Computed values

HfNbGe$_2$ in Imm2; hybrid DFT (HSE06); cell volume 153.9 Å³; number of atoms in the cell 8
calcium ferrite-type CaAl$_2$O$_4$; hybrid DFT (HSE06); cell volume 262.6 Å³; number of formula units Z 4; volume per atom 9.380 Å³